r²SCAN+U gives FrMnVF6 (Imma) a unit cell volume of 606.2 Å³ and a number of atoms in the cell of 36.
r2SCAN gives Au2CoIn (Pmmm) (remark: doubtful: it relaxed to a cell whose proportions differ from the given one's by over 8%) a cell volume V (Z = 1) of 68.16 Å³ and a volume per atom of 17.04 Å³.
r²SCAN+rVV10 predicts that ordered Sn0.125Si0.875C (P-4m2) has a conventional cell volume (16 atoms) of 174.8 Å³ and a volume per atom of 10.92 Å³.
r²SCAN+U gives CdMn2O6Ti (R3) a unit cell volume (hexagonal axes) of 330.3 Å³, a number of atoms in the cell of 30 and a volume per atom of 11.01 Å³.
r2SCAN gives GaNiRuZn (F-43m) a unit-cell volume of 201.6 Å³ and a number of atoms in the cell of 16.
PBEsol predicts that Be2MgN2 (P-3m1) has a volume of the unit cell (Z = 1) of 37.85 Å³.
MACE-MPA-0 (machine-learned potential) gives Al5Cu4Ru (P4/mmm) a conventional cell volume of 132.8 Å³ and a number of formula units Z of 1.
MACE-MPA-0 (machine-learned potential) predicts that WAl5 (R32) has a conventional cell volume (hexagonal axes, Z = 3) of 272.2 Å³ and a volume per atom of 15.12 Å³.